Simulation summary

sulvanite Cu<sub>3</sub>NbSe<sub>4</sub>; PBE; unit-cell volume 187.3 Å³; number of atoms in the cell 8; volume per atom 23.41 Å³
Sn<sub>4</sub>GeSi<sub>3</sub> (Pmm2, #25); PBEsol; unit-cell volume 217.9 Å³; number of formula units Z 1
Sr<sub>2</sub>ZnGe<sub>2</sub>O<sub>7</sub> (P-42<sub>1</sub>m, #113); HSE06; unit-cell volume 357.4 Å³; number of formula units Z 2
BaCuP (P6<sub>3</sub>/mmc, #194); PBE; unit-cell volume (6 atoms) 141.6 Å³
PtAlCrSe<sub>4</sub> (P2<sub>1</sub>/m, #11); r2SCAN+rVV10; unit-cell volume 321.2 Å³; number of atoms in the cell 14
ordered Mg<sub>0.25</sub>Cd<sub>0.75</sub>O (Pmmm, #47); PBEsol; unit-cell volume 98.02 Å³; number of atoms in the cell 8
InAl<sub>3</sub>P<sub>3</sub>As (Amm2, #38); GFN1-xTB (tight binding); unit-cell volume 361.7 Å³; number of formula units Z 2
BaSc<sub>2</sub>SnO<sub>6</sub> (R32, #155); MACE-MPA-0 (machine-learned potential); unit-cell volume (hexagonal axes) 421.5 Å³; number of formula units Z 3